formula & symmetry & theory & remark & total spin moment [μB per formula unit] \\
\hline
cubic caesium tin bromide & - & r²SCAN+rVV10 & - & 0.00 \\
Zr$_2$Nb$_3$N$_6$ & Cm & DFT (r2SCAN) & - & 0.00 \\
Zr5TiN2 & Pmmm & DFT (r2SCAN) & - & 0.00 \\
Ra2MgO2F2 & I4/mmm & DFT (r2SCAN) & - & 0.00 \\
Fe$_3$(H$_2$PO$_4$)(PO$_4$)(OH)$_5$·H$_2$O & Cm & r²SCAN+U+rVV10 & - & 0.00 \\
LuGaO$_3$ & R$\bar{3}$ & DFT (r2SCAN) & - & 0.00 \\
CrTe$_3$Se$_8$ & P$\bar{3}$m1 & r²SCAN+rVV10 & another spin order may be lower & 2.10 \\
Na$_4$CaCd$_3$Zr$_2$O$_{10}$ & P1 & hybrid DFT (HSE06) & - & 0.00 \\